## Mg2Cu6B (Fm-3m)
PET-MAD-S 1.6 (machine-learned potential) results
formation energy per atom: 0.0 eV per atom

## IrPdO₄ (No. 10)
r2SCAN results
formation energy per atom: -0.7 eV per atom

## Sr3NiAg (C2/m)
r2SCAN results
formation energy per atom: -0.1 eV per atom

## C₁₉H₁₂N₂O₂S (No. 2)
r2SCAN+rVV10 results
formation energy per atom: 0.0 eV per atom

## RbLi3S2 (C2/m)
r2SCAN results
formation energy per atom: -1.4 eV per atom

## Co3AgNi4 (P4/mmm)
r2SCAN results
formation energy per atom: 0.1 eV per atom

## U₄Na₃O₁₂ (No. 148)
r2SCAN+U results
formation energy per atom: -3.1 eV per atom

## Mg5FeRh6 (Immm)
r2SCAN results
formation energy per atom: -0.4 eV per atom